| Formula | Method | Remark | Static dielectric constant |
|---|---|---|---|
| a-Hf0.56Ba0.44OxNy (N/(N+O) = 0.33) | r2SCAN | a learned potential made the glass | 16.784 |